First-principles data

| formula | space group | functional | result |
|---|---|---|---|
| tetragonal Sc4HfPd5 intermetallic | P4/mmm | DFT-r2SCAN | unscreened Drude plasma energy 5.84 eV; minimum unscreened plasma energy over polarizations 5.24 eV; first (lowest) plasmon energy 11.14 eV; localised surface plasmon Q factor (−ε1/ε2) for 633 nm light 0.90; fraction of incident sunlight absorbed by an opaque specimen 38 %; visible light transmission (VLT) through a 10 nm film 59 % |
| PrCo4B | P6/mmm | DFT-r2SCAN | unscreened Drude plasma energy 3.10 eV; minimum unscreened plasma energy over polarizations 2.69 eV; first (lowest) plasmon energy 14.73 eV; localised surface plasmon Q factor (−ε1/ε2) for 633 nm light 0.10; fraction of incident sunlight absorbed by an opaque specimen 39 %; visible light transmission (VLT) through a 10 nm film 21 % |
| hexagonal Sc3Mg3Pd2Au intermetallic | P-62m | DFT-r2SCAN | unscreened Drude plasma energy 3.51 eV; minimum unscreened plasma energy over polarizations 2.67 eV; first (lowest) plasmon energy 10.55 eV; localised surface plasmon Q factor (−ε1/ε2) for 633 nm light 0.80; fraction of incident sunlight absorbed by an opaque specimen 35 %; visible light transmission (VLT) through a 10 nm film 35 % |
| orthorhombic ordered Hf0.25Zr0.75 | Imm2 | DFT-r2SCAN | unscreened Drude plasma energy 3.95 eV; first (lowest) plasmon energy 8.09 eV; localised surface plasmon Q factor (−ε1/ε2) for 633 nm light 0.10; fraction of incident sunlight absorbed by an opaque specimen 38 %; visible light transmission (VLT) through a 10 nm film 15 %; hyperbolic window width 0.00 eV |
| hexagonal rubidium tantalum telluride RbTaTe3 | P63/mmc | r²SCAN+rVV10 | unscreened Drude plasma energy 1.37 eV; minimum unscreened plasma energy over polarizations 1.28 eV; first (lowest) plasmon energy 14.46 eV; localised surface plasmon Q factor (−ε1/ε2) for 633 nm light 0.14; fraction of incident sunlight absorbed by an opaque specimen 63 %; visible light transmission (VLT) through a 10 nm film 61 % |
| rhombohedral La2Au15Sn2 intermetallic | R-3m | DFT-r2SCAN | unscreened Drude plasma energy 3.81 eV; minimum unscreened plasma energy over polarizations 3.24 eV; localised surface plasmon Q factor (−ε1/ε2) for 633 nm light 0.44; fraction of incident sunlight absorbed by an opaque specimen 35 %; visible light transmission (VLT) through a 10 nm film 32 %; hyperbolic window width 0.00 eV |
| hexagonal Lu3NiGa5 intermetallic | P-62m | DFT-r2SCAN | unscreened Drude plasma energy 3.03 eV; first (lowest) plasmon energy 15.03 eV; fraction of incident sunlight absorbed by an opaque specimen 45 %; visible light transmission (VLT) through a 10 nm film 20 %; hyperbolic window width 0.00 eV; mean ε2 over 800–2500 nm (interband only, no Drude term) 26 |
| tetragonal yttrium palladium silicide YPd3Si | P4mm | DFT-r2SCAN | unscreened Drude plasma energy 5.01 eV; minimum unscreened plasma energy over polarizations 4.61 eV; first (lowest) plasmon energy 13.40 eV; localised surface plasmon Q factor (−ε1/ε2) for 633 nm light 0.48; fraction of incident sunlight absorbed by an opaque specimen 36 %; visible light transmission (VLT) through a 10 nm film 31 % |
| monoclinic Mg2Au6Sn intermetallic | C2/m | DFT-r2SCAN | unscreened Drude plasma energy 6.35 eV; minimum unscreened plasma energy over polarizations 5.81 eV; localised surface plasmon Q factor (−ε1/ε2) for 633 nm light 1.2; fraction of incident sunlight absorbed by an opaque specimen 23 %; visible light transmission (VLT) through a 10 nm film 25 %; hyperbolic window width 0.00 eV |
| HfCo4Ga | F-43m | DFT-r2SCAN | unscreened Drude plasma energy 3.40 eV; first (lowest) plasmon energy 16.68 eV; localised surface plasmon Q factor (−ε1/ε2) for 633 nm light 0.08; fraction of incident sunlight absorbed by an opaque specimen 40 %; visible light transmission (VLT) through a 10 nm film 18 %; mean ε2 over 800–2500 nm (interband only, no Drude term) 43 |
| monoclinic TiRuPt intermetallic | Cm | DFT-r2SCAN | unscreened Drude plasma energy 4.11 eV; minimum unscreened plasma energy over polarizations 3.19 eV; first (lowest) plasmon energy 12.12 eV; fraction of incident sunlight absorbed by an opaque specimen 38 %; visible light transmission (VLT) through a 10 nm film 10 %; hyperbolic window width 0.00 eV |
| monoclinic zirconium niobium carbide ZrNb5C4 | C2/m | DFT-r2SCAN | unscreened Drude plasma energy 2.98 eV; minimum unscreened plasma energy over polarizations 2.32 eV; first (lowest) plasmon energy 22.11 eV; fraction of incident sunlight absorbed by an opaque specimen 46 %; visible light transmission (VLT) through a 10 nm film 24 %; hyperbolic window width 0.00 eV |
| HfNi5Ge | P4/mmm | DFT-r2SCAN | unscreened Drude plasma energy 2.71 eV; minimum unscreened plasma energy over polarizations 2.60 eV; first (lowest) plasmon energy 16.09 eV; localised surface plasmon Q factor (−ε1/ε2) for 633 nm light 0.02; fraction of incident sunlight absorbed by an opaque specimen 41 %; visible light transmission (VLT) through a 10 nm film 15 % |
| orthorhombic ScRh2Sn2 intermetallic | Pmmn | DFT-r2SCAN | unscreened Drude plasma energy 3.83 eV; minimum unscreened plasma energy over polarizations 2.61 eV; first (lowest) plasmon energy 14.11 eV; fraction of incident sunlight absorbed by an opaque specimen 48 %; visible light transmission (VLT) through a 10 nm film 31 %; hyperbolic window width 0.00 eV |
| tetragonal scandium ruthenium palladium carbide Sc2RuPdC | P4/mmm | DFT-r2SCAN | unscreened Drude plasma energy 5.40 eV; minimum unscreened plasma energy over polarizations 4.44 eV; first (lowest) plasmon energy 9.42 eV; localised surface plasmon Q factor (−ε1/ε2) for 633 nm light 0.29; fraction of incident sunlight absorbed by an opaque specimen 42 %; visible light transmission (VLT) through a 10 nm film 41 % |
| orthorhombic Ni5PdZn6 intermetallic | Cmmm | DFT-r2SCAN | unscreened Drude plasma energy 6.36 eV; minimum unscreened plasma energy over polarizations 5.43 eV; first (lowest) plasmon energy 12.35 eV; localised surface plasmon Q factor (−ε1/ε2) for 633 nm light 0.49; fraction of incident sunlight absorbed by an opaque specimen 37 %; visible light transmission (VLT) through a 10 nm film 33 % |